Computed values

LiPaNSe (R-3m) / DFT-r2SCAN / per-atom electron population of the occupied Pa(6d) states 1.9 / centroid of the occupied Pa 6d PDOS (E_VBM = 0) -4.28 eV / per-atom electron population of the occupied Pa(5f) states 1.6 / centroid of the occupied Pa 5f PDOS (E_VBM = 0) -1.92 eV / per-atom electron population of the occupied N(2p) states 3.7 / centroid of the occupied N 2p PDOS (E_VBM = 0) -3.99 eV
AlPt5 (P4/mmm) / PET-OMat-S (machine-learned potential) / heat of formation -0.41 eV atom⁻¹